We ran r²SCAN on YMgCuP2 [P3m1] (remark: signs depend on the cell's orientation) and found that its piezoelectric stress coefficient e15 is -0.42 C/m2, its piezoelectric stress coefficient e22 is 0.38 C/m2, its piezoelectric stress coefficient e31 is -0.18 C/m2 and its piezoelectric stress coefficient e33 is 2.64 C/m2.

We ran r2SCAN+rVV10 and HSE06 on C8H8Br2CoN4 [I4_122] (remark: signs depend on the cell's orientation) and found that its piezoelectric stress coefficient e14 is -0.03 C/m2.

When Ba2N8Si5 [Pmn2_1] is calculated with r²SCAN (remark: signs depend on the cell's orientation), the piezoelectric stress coefficient e15 is 0.18 C/m2, the piezoelectric stress coefficient e24 is 0.07 C/m2, the piezoelectric stress coefficient e31 is 0.14 C/m2, the piezoelectric stress coefficient e32 is 0.10 C/m2 and the piezoelectric stress coefficient e33 is -0.19 C/m2.

We ran r²SCAN on Al2CaMg2N4 [Cm] (remark: signs depend on the cell's orientation) and found that its piezoelectric stress coefficient e31 is 0.42 C/m2, its piezoelectric stress coefficient e32 is -0.45 C/m2, its piezoelectric stress coefficient e33 is -0.58 C/m2 and its piezoelectric stress coefficient e35 is -0.64 C/m2.

When AgZnGaTe3 [Cm] is calculated with r2SCAN+rVV10 and r2SCAN (remark: signs depend on the cell's orientation), the piezoelectric stress coefficient e11 is 0.00 C/m2, the piezoelectric stress coefficient e12 is -0.04 C/m2, the piezoelectric stress coefficient e13 is 0.01 C/m2, the piezoelectric stress coefficient e15 is 0.02 C/m2, the piezoelectric stress coefficient e24 is 0.07 C/m2 and the piezoelectric stress coefficient e26 is -0.07 C/m2.

We ran r²SCAN on CN5O2Rb [Cc] (remark: signs depend on the cell's orientation) and found that its piezoelectric stress coefficient e31 is -0.04 C/m2, its piezoelectric stress coefficient e32 is -0.01 C/m2, its piezoelectric stress coefficient e33 is 0.02 C/m2 and its piezoelectric stress coefficient e35 is 0.00 C/m2.

We ran r2SCAN+U and HSE06 on FeO6Sn2Zn [P1] (remark: signs depend on the cell's orientation) and found that its piezoelectric stress coefficient e21 is 0.02 C/m2, its piezoelectric stress coefficient e22 is 0.08 C/m2, its piezoelectric stress coefficient e23 is 0.04 C/m2, its piezoelectric stress coefficient e24 is -0.51 C/m2, its piezoelectric stress coefficient e25 is -0.15 C/m2 and its piezoelectric stress coefficient e26 is -0.07 C/m2.

When Bi6CoO16S2 [C2] is calculated with r2SCAN+U and HSE06 (remark: signs depend on the cell's orientation), the piezoelectric stress coefficient e14 is 0.11 C/m2, the piezoelectric stress coefficient e16 is 0.04 C/m2, the piezoelectric stress coefficient e21 is 0.31 C/m2, the piezoelectric stress coefficient e22 is 1.35 C/m2, the piezoelectric stress coefficient e23 is 0.60 C/m2 and the piezoelectric stress coefficient e25 is 0.16 C/m2.

We ran r2SCAN and HSE06 on BaCu4O17P4Ti [P42_12] (remark: signs depend on the cell's orientation) and found that its piezoelectric stress coefficient e14 is 0.00 C/m2.

When BaF6PdSr [Aea2] is calculated with r²SCAN (remark: signs depend on the cell's orientation), the piezoelectric stress coefficient e15 is -0.08 C/m2, the piezoelectric stress coefficient e24 is -0.08 C/m2, the piezoelectric stress coefficient e31 is 0.03 C/m2, the piezoelectric stress coefficient e32 is 0.03 C/m2 and the piezoelectric stress coefficient e33 is 0.00 C/m2.

We ran r²SCAN on monoclinic Ga2S3 [Cc] (remark: signs depend on the cell's orientation) and found that its piezoelectric stress coefficient e31 is -0.11 C/m2, its piezoelectric stress coefficient e32 is -0.16 C/m2, its piezoelectric stress coefficient e33 is 0.10 C/m2 and its piezoelectric stress coefficient e35 is -0.09 C/m2.

We ran r2SCAN and HSE06 on CaBi2RuO6 [C2] (remark: signs depend on the cell's orientation) and found that its piezoelectric stress coefficient e34 is 2.33 C/m2 and its piezoelectric stress coefficient e36 is 1.48 C/m2.